LaScH2I4 in C2/m; HSE06+D3; average bond length from La to its 3 closest atoms: 2.434 Å; average bond length from Sc to its 3 closest atoms: 2.195 Å